- titanium cobalt arsenide (TiCo6As4) in No. 187: DFT-r2SCAN occupation n_3d per Ti atom 2.9, centre of gravity of the occupied Ti 3d states with respect to the Fermi energy -2.22 eV, occupation n_3d per Co atom 7.9, centre of gravity of the occupied Co 3d states with respect to the Fermi energy -2.16 eV, occupation n_4s per As atom 1.6, centre of gravity of the occupied As 4s states with respect to the Fermi energy -12.83 eV
- potassium silver copper selenide (KAg2CuSe2) in No. 12: DFT-r2SCAN occupation n_4p per Se atom 5.0, mean energy of the filled selenium 4p states measured from the valence band edge -3.28 eV
- boyleite (ZnSO4·4H2O): r2SCAN+rVV10 occupation n_2p per O atom 5.0, mean energy of the filled oxygen 2p states measured from the valence band edge -3.24 eV
- cesium iron protactinium nitride (CsFePaN3) in No. 11: DFT-r2SCAN occupation n_5p per Cs atom 5.9, mean energy of the filled cesium 5p states measured from the valence band edge -9.54 eV, occupation n_3d per Fe atom 6.3, mean energy of the filled iron 3d states measured from the valence band edge -3.07 eV, occupation n_6d per Pa atom 1.9, mean energy of the filled protactinium 6d states measured from the valence band edge -3.28 eV